{"compound": "Gd2PdAuSe5", "space_group": "P21/m", "method": "r2SCAN+rVV10", "formation energy [eV per atom]": -1.21}
{"compound": "LaPdGa", "space_group": "P-6m2", "system": "Al substituting for Ga, 1 in 12", "method": "r2SCAN+SOC", "density of states within about 0.4 eV of the Fermi level [states/eV per atom]": 0.714}